Computed values

Task: estimate the r2SCAN result for Y$_4$SiGe$_3$O$_{14}$ in Pm, No. 6.
Answer: mean distance from Si to its 4 nearest neighbours 1.635 Å and mean distance from Ge to its 4 nearest neighbours 1.750 Å